Calculated properties

Q: What does r2SCAN meta-GGA give for triclinic AlNaGe$_2$O$_6$ in P1?
A: The cell volume V (Z = 2) is 319.2 Å³.

Task: estimate the r2SCAN meta-GGA result for monoclinic IrBa$_3$O$_6$ in C2/m.
Answer: cell volume V 336.4 Å³, number of formula units Z 2 and volume per atom 16.82 Å³